DFT results

## Ca2RuIr3Ga4 intermetallic (No. 115)
DFT-r2SCAN results
ωp: 3.64 eV
root-mean-square Fermi velocity: 4.52 ×10⁵ m/s
resistivity–mean free path product (ρλ): 17.4 ×10⁻¹⁶ Ω m²
minimum plasma frequency: 1.97 eV
maximum plasma energy ħω_p: 4.24 eV
product of bulk resistivity and mean free path (ρ0λ) along the optimal axis: 12.9 ×10⁻¹⁶ Ω m²

## SrAg3Au8 intermetallic (No. 160)
DFT-r2SCAN results
ωp: 4.77 eV
root-mean-square Fermi velocity: 8.15 ×10⁵ m/s
resistivity–mean free path product (ρλ): 18.4 ×10⁻¹⁶ Ω m²
minimum plasma frequency: 4.35 eV
maximum plasma energy ħω_p: 4.96 eV
product of bulk resistivity and mean free path (ρ0λ) along the optimal axis: 17.3 ×10⁻¹⁶ Ω m²